First-principles data

Crystal, Functional, Remark, Result
orthorhombic Ti₃B₄(001) deposited on cubic ZnGa₂O₄(111), r2SCAN+rVV10, this method failed a lab check: work of separation, work of separation 2.84 J/m²
rhombohedral Al₂O₃(011̄2) deposited on rhombohedral RhF₃(011̄2), r2SCAN+rVV10, -, work of separation 1.80 J/m²; shortest distance across 1.71 Å; interface dipole -1.95 eV
cubic SrTl(110) deposited on hexagonal AuSn(101̄1), r2SCAN+rVV10, -, work of separation 1.66 J/m²; shortest distance across 2.71 Å; contact potential -1.47 eV
cubic YPd₃(100) deposited on orthorhombic Cs₂S₃(110), r2SCAN+rVV10, this method failed a lab check: work of separation, work of separation 1.15 J/m²
cubic SrMg(100) deposited on cubic ZrN(100), r2SCAN+rVV10, -, work of separation 1.50 J/m²; shortest distance across 2.15 Å; contact potential 1.24 eV
cubic InSb(110) deposited on tetragonal CdZnTe₂(100) [zincblende (110)], r2SCAN+rVV10, -, work of separation 0.93 J/m²; shortest distance across 2.60 Å; interface dipole -0.18 eV
TiN(001) deposited on NiGe(011), r2SCAN+rVV10, -, work of separation 1.37 J/m²; work of adhesion (at most twice the metal's surface energy) 1.37 J/m²; contact angle 103 degrees; spacing 2.11 Å
tetragonal Ca₂ZnN₂(110) deposited on scheelite CaWO₄(101), r2SCAN+rVV10, -, work of separation 1.07 J/m²; shortest distance across 2.33 Å; interface dipole 1.17 eV
cubic LuPd(110) deposited on tetragonal YPO₄(110), r2SCAN+rVV10, this method failed a lab check: work of separation, work of separation 1.09 J/m²
fcc Cu(100) deposited on L12 ScRh₃(100), r2SCAN+rVV10, -, work of separation 4.07 J/m²; shortest distance across 2.50 Å; contact potential -0.312 eV
Fm-3m Ag(111) on C2/c BiVO4(110), r2SCAN+rVV10, this method failed a lab check: work of separation, work of separation 0.657 J/m²
Fd-3m Si(100) on R-3m RbLaO2(10-14), r2SCAN+rVV10, -, work of separation 1.74 J/m²; shortest distance across 1.69 Å; interface dipole 4.15 eV
rhombohedral Sb(0001) deposited on orthorhombic Ba₂ZnSb₂(010), r2SCAN+rVV10, this method failed a lab check: work of separation, work of separation 0.49 J/m²
hexagonal V₂AlC(0001) deposited on antiperovskite Sr₃BiN(110), r2SCAN+rVV10, this method failed a lab check: work of separation, work of separation 0.99 J/m²
I-4 Cu2ZnSnSe4(100) on F-43m ZnSe(100), r2SCAN+rVV10, -, work of separation 1.74 J/m²; shortest distance across 2.36 Å; interface dipole -1.26 eV
L-Mg₂NF(001) deposited on antifluorite K₂Te(111), r2SCAN+rVV10, -, work of separation 0.309 J/m²; shortest distance across 2.64 Å; interface dipole 0.885 eV
rhombohedral AlF₃(0001) deposited on trigonal BaMg₂Bi₂(0001), r2SCAN+rVV10, -, work of separation 0.949 J/m²; shortest distance across 1.97 Å; interface dipole 1.05 eV
P213 CoSi(111) on Fm-3m Na2Se(111), r2SCAN+rVV10, this method failed a lab check: work of separation, work of separation 0.623 J/m²
fcc Ac(100) deposited on tetragonal Pb₂ZrTiO₆(110) [perovskite (100)], r2SCAN+rVV10, this method failed a lab check: work of separation, work of separation 2.51 J/m²
orthorhombic V₂B₃(111) deposited on monoclinic ZrO₂(110), r2SCAN+rVV10, this method failed a lab check: work of separation, work of separation 1.70 J/m²
MAX-phase Ti₂AlN(0001) deposited on tetragonal InGaP₂(100) [zincblende (110)], r2SCAN+rVV10, this method failed a lab check: work of separation, work of separation 3.18 J/m²
fcc Pt(110) deposited on tetragonal RuIn₃(101), r2SCAN+rVV10, this method failed a lab check: work of separation, work of separation 3.85 J/m²
tetragonal BaAl₂Te₄(100) deposited on hexagonal WSe₂(0001), r2SCAN+rVV10, -, work of separation 0.193 J/m²; shortest distance across 3.68 Å; interface dipole -0.0571 eV
1T'-MoTe₂(001) deposited on cubic CsH(110), r2SCAN+rVV10, this method failed a lab check: work of separation, work of separation 0.30 J/m²